K2TlPaTe4 (P2/m) by HSE06 -> calculated minimum direct band gap 1.47 eV, calculated band gap including spin-orbit coupling 0.93 eV, calculated minimum direct band gap with spin-orbit coupling 1.27 eV